Compound & Symmetry & Method & Remark & Total magnetic moment [μB per formula unit] \\
\hline
tetragonal GaZnCo$_{2}$ & I4/mmm & HISS & - & 0.00 \\
Th3P4-type La$_{3}$Te$_{4}$ & - & r²SCAN+rVV10 & - & 0.00 \\
orthorhombic In$_{8}$Rh$_{15}$La$_{16}$C & Imm2 & r²SCAN & - & 0.00 \\
monoclinic ZnAu$_{4}$Mn & C2/m & r²SCAN & - & 0.00 \\
Ti3NbMn3 & P-6m2 & r²SCAN & - & 1.46 \\
tetragonal Ir$_{3}$Si & I4/mcm & r²SCAN & - & 0.00 \\
tetragonal Pd$_{4}$Co$_{3}$Fe$_{8}$Mn & P4mm & r²SCAN & another spin order may be lower & 34.57 \\
tetragonal Pt$_{4}$Co & I4/m & revTPSS & - & 2.99 \\
CsCl-type AgY & - & r²SCAN & - & 0.00 \\
Si2O3F2 & Cc & r²SCAN+rVV10 & - & 0.00 \\
tetragonal Pd$_{8}$Ge & I4/mmm & r²SCAN & - & 0.00 \\
orthorhombic Sc$_{3}$Y & Cmcm & GGA-PBEsol & - & 0.00 \\